DFT results

With r2SCAN, we obtain for Sr2Ag(BO3)2 in C2/m a formation enthalpy of -2.50 eV per atom.
With r2SCAN, we obtain for Tl$_2$ZrW$_3$O$_{12}$ in R$\bar{3}$m an E$_{hull}$ of 28 meV/atom, a cohesive energy of 6.10 eV per atom, a density of 7.28 g/cc and an energy of formation including the spin-orbit interaction of -2.304 eV per atom.